Computed values

r²SCAN predicts that La₁₂Ru₃In₂ (space group I4/mmm) has a shortest La–Ru bond length of 2.97 Å and a shortest La–In bond length of 3.28 Å.
HSE gives NiGe(212)/Ge(001) interface with C substituted for Ge (1.55×10¹⁴ atoms/cm²) (remark: another sort of site lies lower; a coarse k-mesh; this method puts another site lower; a lone dopant may differ; an idealized interface; the same calculation in r2SCAN failed its lab check) a ΔSBH for electrons (doped − undoped) of 0.01 eV.
r²SCAN predicts that La₆Co₂Al (space group Immm) has a number of 5d electrons per lanthanum atom in filled states of 2.3, a normalized first moment of the occupied La 5d projected density of states about EF of -1.39 eV, a number of 4f electrons per lanthanum atom in filled states of 0.2, a normalized first moment of the occupied La 4f projected density of states about EF of -1.16 eV, a number of 3d electrons per cobalt atom in filled states of 7.9 and a normalized first moment of the occupied Co 3d projected density of states about EF of -1.57 eV.
r²SCAN gives InNbS₂ (space group P-6m2) a volumetric mass density of 5.60 g cm⁻³, an energy relative to competing phases of 38 meV/atom, a cohesive energy of 4.68 eV/atom and a total DOS at the Fermi energy of 0.40 per eV per atom.